First-principles data

Q: What does r2SCAN+U+rVV10 give for CdCl2-type CoCl2 (at T = 600 K)?
A: The median phonon mean free path for heat conduction is 8.1 nm, the median velocity of the phonons responsible for heat conduction is 2.7 km/s and the τ_median of heat-conducting phonons is 2.6 ps.

Task: estimate the DFT (r2SCAN) result for a self-trapped hole (STH) in monoclinic Cu2Al2TeSe3 (C2) (remark: no self-trapped carrier was found).
Answer: polaron stabilization energy 0.00 eV

Q: What does PET-OMAD-S (machine-learned potential) give for tetragonal ScTe (P4/nmm)?
A: The E_f is -1.2 eV per atom.

Task: estimate the DFT (r2SCAN) result for ZrTiNi2Ge4 (P4mm).
Answer: C11 225 GPa, C12 93.0 GPa, C13 91.8 GPa, C33 185 GPa, C44 95.9 GPa and C66 99.2 GPa